Formula	Symmetry	Method	Result
Be6CdHgTe8	F-43m	DFT-PBEsol	electron effective mass 0.13 m_e
corundum-type Mg4Ta2O9	P-3c1	DFT-r2SCAN	energy above hull 0.0 meV/atom; cohesive energy 6.32 eV/atom; density 6.20 g/cm³; formation energy with spin-orbit coupling -3.096 eV/atom